Computed values

With r2SCAN+rVV10, we obtain for CuTeSCl (P2_1/c, no. 14) a quadrupole coupling size (Cl) of 13.2 MHz and a highest NQR line (Cl) of 7.24 MHz.

With r²SCAN, we obtain for LuMnSi (Pnma) a quadrupole coupling size (Mn) of 17.9 MHz, a highest NQR line (Mn) of 4.98 MHz, a field gradient Vzz (Si) of 1.44 ×10²¹ V/m² and a field gradient's asymmetry (Si) of 0.59.

Calculations on MgBeSi2P4 (I-4, no. 82) with r²SCAN yield a quadrupole coupling size (Be) of 0.166 MHz, a highest NQR line (Be) of 0.083 MHz, a field gradient Vzz (P) of -7.74 ×10²¹ V/m² and a field gradient's asymmetry (P) of 0.73.

Calculations on La3Mg2Ga (Cmmm) with r²SCAN yield a quadrupole coupling size (Ga) of 5.35 MHz and a highest NQR line (Ga) of 2.84 MHz.

Calculations on ScTc2O8Cl (P-3m1, no. 164) with r²SCAN yield a quadrupole coupling size (Tc) of 1.98 MHz, a highest NQR line (Tc) of 0.330 MHz, a field gradient Vzz (Cl) of 11.5 ×10²¹ V/m², a field gradient's asymmetry (Cl) of 0.00, a quadrupole coupling size (Cl) of 22.7 MHz and a highest NQR line (Cl) of 11.3 MHz.

With r2SCAN+rVV10, we obtain for LiTl2SbS4 (I-4, no. 82) a quadrupole coupling size (Sb) of 30.9 MHz, a highest NQR line (Sb) of 9.26 MHz, a field gradient Vzz (S) of 18.2 ×10²¹ V/m², a field gradient's asymmetry (S) of 0.10, a quadrupole coupling size (S) of 30.5 MHz and a highest NQR line (S) of 15.3 MHz.

With r²SCAN, we obtain for LaCu2Ag (R-3m) a quadrupole coupling size (Cu) of 37.3 MHz, a highest NQR line (Cu) of 18.7 MHz, a field gradient Vzz (Ag) of 12.4 ×10²¹ V/m² and a field gradient's asymmetry (Ag) of 0.00.

With r²SCAN, we obtain for intermetallic Ag3ZnAl4 (Immm, no. 71) a quadrupole coupling size (Al) of 3.66 MHz and a highest NQR line (Al) of 1.08 MHz.

With r2SCAN+U+rVV10, we obtain for the sodium thallium vanadium bromide NaTl2VBr6 (R-3, no. 148) a quadrupole coupling size (Br) of 133 MHz and a highest NQR line (Br) of 67.0 MHz.

With r²SCAN, we obtain for the potassium lithium copper arsenide KLi2Cu3As2 (R-3m, no. 166) a quadrupole coupling size (Li) of 0.175 MHz, a highest NQR line (Li) of 0.087 MHz, a field gradient Vzz (Cu) of -7.53 ×10²¹ V/m², a field gradient's asymmetry (Cu) of 0.20, a quadrupole coupling size (Cu) of 40.0 MHz and a highest NQR line (Cu) of 20.2 MHz.

Calculations on the scandium ruthenium hydride ScRuH (Pmma, no. 51) with r²SCAN yield a quadrupole coupling size (Ru) of 20.9 MHz, a highest NQR line (Ru) of 5.85 MHz, a field gradient Vzz (H) of 1.44 ×10²¹ V/m², a field gradient's asymmetry (H) of 0.08, a quadrupole coupling size (H) of 0.099 MHz and a highest NQR line (H) of 0.076 MHz.

With r²SCAN, we obtain for MgPd2Zn2 (C2/m) a quadrupole coupling size (Pd) of 111 MHz, a highest NQR line (Pd) of 33.3 MHz, a field gradient Vzz (Zn) of 0.80 ×10²¹ V/m², a field gradient's asymmetry (Zn) of 0.83, a quadrupole coupling size (Zn) of 2.35 MHz and a highest NQR line (Zn) of 0.638 MHz.

Calculations on intermetallic CaPd4In3 (P4/mmm, no. 123) with r²SCAN yield a quadrupole coupling size (Pd) of 31.6 MHz and a highest NQR line (Pd) of 8.90 MHz.

Calculations on the sodium lithium chromium chloride NaLi2CrCl6 (C2/c, no. 15) with r2SCAN+U yield a quadrupole coupling size (Li) of 0.042 MHz, a highest NQR line (Li) of 0.024 MHz, a field gradient Vzz (Cr) of -1.93 ×10²¹ V/m², a field gradient's asymmetry (Cr) of 0.10, a quadrupole coupling size (Cr) of 6.98 MHz and a highest NQR line (Cr) of 3.50 MHz.

Calculations on La3In4Ge (I4/mcm) with r²SCAN yield a quadrupole coupling size (Ge) of 5.14 MHz and a highest NQR line (Ge) of 0.857 MHz.

With r2SCAN+rVV10, we obtain for Rb2SeBr4Cl2 (I4/mmm, no. 139) a quadrupole coupling size (Cl) of 42.3 MHz and a highest NQR line (Cl) of 21.2 MHz.